Computed values

* Am(CN2)Cl (No. 11): r2SCAN meta-GGA electron effective mass m* parallel to the reciprocal axis a* 5.5 mₑ, electron effective mass along the b axis 8.8 mₑ, electron effective mass along [001] 26 mₑ
* LiSr3TaO6 (No. 167): r2SCAN meta-GGA m_e* (∥ ab) 1.5 mₑ, electron effective mass along [001] 0.77 mₑ
* Bi3Te2Cl10 (No. 2): r2SCAN+rVV10 m_e* (⊥ ac) 11 mₑ
* NaNdGa4S8 (No. 70): r2SCAN meta-GGA electron effective mass along the b axis 0.60 mₑ, conduction-band effective mass along a 0.61 mₑ, electron effective mass along [001] 1.1 mₑ
* Lu3Mg2CrS8 (No. 166): r2SCAN meta-GGA m_e* (∥ ab) 1.2 mₑ, electron effective mass along [001] 2.3 mₑ
* Na3NdAc2Te6 (No. 12): r2SCAN+rVV10 electron effective mass along the b axis 0.41 mₑ, electron effective mass at 23° from c* 0.46 mₑ, effective mass of electrons in the [10−1] direction 0.56 mₑ
* BiCr2TaO8 (Cmmm): r2SCAN+U conduction-band effective mass along a 0.50 mₑ, electron effective mass along [001] 0.60 mₑ, electron effective mass along the b axis 0.92 mₑ
* MgW2O6 (No. 31): r2SCAN+U electron effective mass along the b axis 1.4 mₑ, electron effective mass along [001] 1.5 mₑ, conduction-band effective mass along a 2.8 mₑ